Simulation summary

SrEuAu2Sb2 (#164) by r2SCAN+rVV10 → mean Bader charge (Sr) 1.45 e, mean Bader charge (Eu) 1.40 e, mean Bader charge (Au) -0.89 e, mean Bader charge (Sb) -0.54 e
La2MgPd3P4 (#115) by r2SCAN → permittivity at 633 nm (ε1) 7.6, permittivity at 633 nm (ε2) 13
LaMnSi2 (Cmcm) by r2SCAN → states at the Fermi level 0.38 per eV per atom
β-Si3N4 (#176), complex formed by a phosphorus atom occupying a silicon lattice site and the oxygen interstitial by r2SCAN → binding energy (positive if they attract) (P_Si(+1) + O_i(0) → P_Si–O_i(+1)) -0.13 eV, binding energy (positive if they attract) (P_Si(+1) + O_i(-1) → P_Si–O_i(0)) 1.17 eV
Tl2GeSe3 (P-1) by r2SCAN+rVV10 → elastic constant (C24) -8.5 GPa, elastic constant (C25) 0.5 GPa, elastic constant (C26) 1.5 GPa, elastic constant (C34) 4.2 GPa, elastic constant (C35) 4.7 GPa, elastic constant (C36) 2.4 GPa
RbCuF5 (P4/mmm) by r2SCAN → electron mass (along c) 0.27 m_e
MnIn2Se3S (#1), at 300 K by r2SCAN+rVV10 → frequency below which heat is carried in 100 nm grains (50%) 39 cm-1, frequency below which heat is carried in 100 nm grains (90%) 71 cm-1
Ba3Mn3N5 (#2) by r2SCAN → electron effective mass 2.90 m_e
In8SeS3 (#8) by PBEsol → density 6.202 g/cm³, mean distance to the nearest neighbour 2.760 Å, lattice constant a 7.883 Å, lattice constant b 11.80 Å, lattice constant c 6.597 Å, β of the conventional cell 107.4 °
TaPO5 (P4/nmm), neutral O interstitial, 28-atom cell, from the pure elements by PBEsol → formation energy 1.7 eV
Na2LiInBr2Cl4 (#1), +1.6% uniaxial strain along [100] by HSE06+BSE → binding energy of the lowest direct exciton 1.482 eV, energy of the lowest bright exciton 3.434 eV, refractive index at 589 nm with excitons 1.896
Ca2Cu2Si (#15) by r2SCAN → nearest neighbours (Cu–Si) 2.46 Å, nearest neighbours (Ca–Cu) 2.94 Å
Fe4Rh3 (#139) by r2SCAN → electrons per atom (filled shells, Fe 3d) 6.6, band centre from the Fermi level (filled shells, Fe 3d) -3.21 eV, electrons per atom (filled shells, Rh 4d) 8.3, band centre from the Fermi level (filled shells, Rh 4d) -2.91 eV
YBiAlTe3 (#164) by HSE06 with spin-orbit coupling → band gap by HSE06 with spin-orbit coupling 0.27 eV, topological band gap by HSE06 0.27 eV
La6Ir2AsSe3 (#12) by r2SCAN+rVV10 → unscreened plasma energy of free electrons 1.90 eV, least unscreened plasma energy over polarisations 1.30 eV, lowest plasmon 11.64 eV, sunlight absorbed by an opaque piece 64 %, daylight through a 10 nm film 48 %, width of hyperbolic range 0.00 eV
Pt7Ag5(100) surface (#10), 11.9 Å film by r2SCAN → work function 5.2 eV
BaWO4 (P21/c), Nb on W's site, site 4e at 0.01 0.16 0.42 by r2SCAN with HSE06 band edges (remark: further charges may be stable) → unpaired electrons (charge +2) 1, unpaired electrons (charge +1) 0.00, unpaired electrons (charge -1) 0.00
CdBeS2 (I-42d), Be vacancy by r2SCAN with HSE06 band edges → transition level above valence band (+2/0) 0.72 eV, transition level below conduction band (+2/0) 2.80 eV, transition level above valence band (-1/-2) 1.48 eV, transition level below conduction band (-1/-2) 2.04 eV
SrAu5Sb2 (#71) by r2SCAN → formation energy -0.3 eV/atom
La2MgCu3Ge4 (#115) by r2SCAN → unscreened plasma energy of free electrons 3.65 eV, least unscreened plasma energy over polarisations 2.76 eV, lowest plasmon 14.24 eV, sunlight absorbed by an opaque piece 45 %, daylight through a 10 nm film 24 %, width of hyperbolic range 0.00 eV
Pt2NiAl (#65) by r2SCAN → interband ε2 (3 eV) 14, interband ε2 (5 eV) 7.1
KCr(C2O4)2·2H2O (C2/m) by r2SCAN+U shifted to the HSE06 gap → onset of direct absorption at 1 per μm 5.27 eV, calculated onset above band gap 0.28 eV, onset of direct absorption at 10 per μm 5.47 eV, direct absorption at 589 nm 0.00 per μm, efficiency of an ideal solar cell 0.5 μm thick by direct absorption 0.0 %
LaPdIn5 (#123) by r2SCAN → quadrupole coupling size (Pd) 20.2 MHz, highest NQR line (Pd) 6.07 MHz
Nb4GeB2P (#187) by r2SCAN → unscreened plasma energy of free electrons 3.62 eV, least unscreened plasma energy over polarisations 2.83 eV, lowest plasmon 20.70 eV, sunlight absorbed by an opaque piece 48 %, daylight through a 10 nm film 24 %, width of hyperbolic range 0.00 eV